First-principles data

crystal  space group  case  method  remark  result
HfZrTi<sub>4</sub>Mo<sub>2</sub>C<sub>6</sub>  Pm  -  r²SCAN  -  mean distance from the Ti site to its 3 nearest neighbours 2.119 Å
Ti3Se2Te4  P-3m1  -  HSE06+D3(BJ)  -  volume 22.9 Å³ per atom
Mg2Ge3O8  C2/m  holes  r²SCAN+SOC  -  Seebeck coefficient at 300 K (doping 1e+18 per cm³) 787 μV/K; Seebeck coefficient at 300 K (doping 1e+19 per cm³) 589 μV/K; Seebeck coefficient at 300 K (doping 1e+20 per cm³) 391 μV/K; Seebeck coefficient at 300 K (doping 1e+21 per cm³) 198 μV/K
NaCaMnBr5  C2/c  -  r²SCAN+U+rVV10  -  distance to the next valence band of its spin 0.00 eV
La<sub>3</sub>N<sub>2</sub>  R-3m  -  r²SCAN+rVV10  -  mean Bader charge (La) 1.27 e; mean Bader charge (N) -1.81 e
LiIrSn<sub>4</sub>  I4/mcm  -  r²SCAN  -  states at the Fermi level per eV per atom of its element (Ir 5d) 0.37; states at the Fermi level per eV per atom of its element (Sn 5s) 0.076; states at the Fermi level per eV per atom of its element (Sn 5p) 0.12
NbHBr6  P-1  -  r²SCAN  -  r2SCAN gap without the coupling 1.52 eV
Sr<sub>2</sub>Pd<sub>2</sub>Sb<sub>3</sub>  Cmcm  -  r²SCAN+rVV10  -  nearest neighbours (Pd–Sb) 2.71 Å; nearest neighbours (Sr–Pd) 3.16 Å; nearest neighbours (Sr–Sb) 3.28 Å
Gd<sub>2</sub>TeSe<sub>2</sub>  Immm  -  r²SCAN+rVV10  -  Curie Weiss temperature -29 K
RuBi<sub>4</sub>I<sub>2</sub>  I4/m  600 K  r²SCAN+rVV10  -  lattice thermal conductivity 0.47 W/(m K); isotopically pure lattice thermal conductivity 0.48 W/(m K); lattice thermal conductivity in 100 nm grains 0.42 W/(m K); lattice thermal diffusivity 0.40 mm²/s; isochoric heat capacity 1.20 MJ/(m³ K); heat capacity weighted anharmonic linewidth percent of frequency 6.7
B2 MgHg  -  -  r²SCAN  -  elastic constant (C11) 61.8 GPa; elastic constant (C12) 53.6 GPa; elastic constant (C44) 25.8 GPa
Sr2PdSn6  Cmce  -  r²SCAN  -  density 6.42 g/cm³; energy above competing phases 9 meV/atom; cohesive energy 3.55 eV/atom; states at Fermi level 0.30 per eV per atom
alpha-O  C2/m  +2% uniaxial strain along [010], other dimensions held  r²SCAN+D3(BJ)  doubtful: a reported test of magnetic order or of stability may not show what is said of it  net moment 1.00 μB per atom
NbMn4Ga  F-43m  -  r²SCAN  -  bulk modulus 116 GPa
CoAl<sub>2</sub>Se<sub>4</sub>  P-42m  -  r²SCAN+rVV10  -  largest atomic moment 2.21 μB; magnetisation 0.00 T; lead of parallel spins over the best other order -21 meV per magnetic atom
InGa3As4  P-43m  interstitial H  DD-RSH-CAM  -  transition level above valence band (+1/-1) 0.94 eV; transition level below conduction band (+1/-1) 0.19 eV
(TeCl<sub>3</sub>)(AsF<sub>6</sub>)  P2<sub>1</sub>/c  -  r²SCAN+rVV10  -  electrons per atom (filled shells, Te 5p) 2.1; band centre from the valence band top (filled shells, Te 5p) -3.41 eV; electrons per atom (filled shells, Cl 3p) 5.2; band centre from the valence band top (filled shells, Cl 3p) -1.11 eV; electrons per atom (filled shells, F 2p) 5.5; band centre from the valence band top (filled shells, F 2p) -2.90 eV
P-6m2 WN(10-10) on P2<sub>1</sub>/c ZrO<sub>2</sub>(110)  -  -  r²SCAN+rVV10  this method failed a lab check: work of separation  work of separation 1.59 J/m²
SrCaSe<sub>2</sub>  R-3m  600 K  r²SCAN+rVV10  -  cubic forces at classical thermal displacements percent of harmonic 26; four phonon percent of heat carrying phonons scattering 21; tunnelling percent of conductivity 3
SiO2  P-1  -  r²SCAN shifted to the HSE06 gap  -  onset of direct absorption at 1 per μm 9.04 eV; calculated onset above band gap 1.42 eV; onset of direct absorption at 10 per μm 9.52 eV; direct absorption at 589 nm 0.00 per μm; efficiency of an ideal solar cell 0.5 μm thick by direct absorption 0.0 %
CaYCuAu  Amm2  -  r²SCAN  -  unscreened plasma energy of free electrons 3.77 eV; least unscreened plasma energy over polarisations 3.13 eV; lowest plasmon 11.37 eV; plasmonic quality −ε1/ε2 at 633 nm 0.92; sunlight absorbed by an opaque piece 34 %; daylight through a 10 nm film 44 %
Hf<sub>2</sub>ZrNi<sub>4</sub>Bi<sub>4</sub>  I-42m  -  r²SCAN shifted to the HSE06 gap  -  calculated onset above band gap 0.54 eV; onset of direct absorption at 10 per μm 1.43 eV; direct absorption at 589 nm 63 per μm; efficiency of an ideal solar cell 0.5 μm thick by direct absorption 14.0 %
TaMo<sub>2</sub>S<sub>6</sub>  Cm  2D sheet, 1L nanosheet  r²SCAN+D3(BJ)-ATM  -  cleavage energy 0.36 J/m²
Hf<sub>2</sub>VCr<sub>3</sub>  R-3m  -  r²SCAN  -  mean Bader charge (Hf) 1.13 e; mean Bader charge (V) -0.04 e; mean Bader charge (Cr) -0.74 e